Simulation summary

Task: estimate the PBEsol result for Au$_{2}$ZnSnTe$_{4}$ [I$\bar{4}$2m, No. 121].
Answer: volume of the conventional unit cell 494.4 Å³ and number of atoms in the cell 16

Q: What does r2SCAN+D4 give for α-cristobalite SiO$_{2}$?
A: The unit cell volume (Z = 4) is 164.7 Å³.

Task: estimate the r2SCAN result for CaAlN [P4/nmm, No. 129].
Answer: unit-cell volume 95.76 Å³, number of formula units Z 2 and volume per atom 15.96 Å³

Q: What does PBEsol give for RbCsAu$_{4}$AsP [F222, No. 22]?
A: The volume of the conventional unit cell is 1036 Å³, the number of formula units Z is 4 and the volume per atom is 32.39 Å³.